{"compound": "Ba5PHF8", "space_group": "P4mm, no. 99", "method": "r2SCAN+rVV10", "total magnetic moment per formula unit [μB]": 0.00}